{"compound": "monoclinic Ca2LaPt2", "space_group": "P2_1/m", "method": "r²SCAN", "NN Ca–Pt separation [angstrom]": 2.90, "NN Pt–Pt separation [angstrom]": 2.92, "NN La–Pt separation [angstrom]": 2.99}
{"compound": "tetragonal Ti4MnRu5", "space_group": "P4/mmm", "method": "r²SCAN", "NN Ti–Ru separation [angstrom]": 2.59, "NN Mn–Ru separation [angstrom]": 2.67}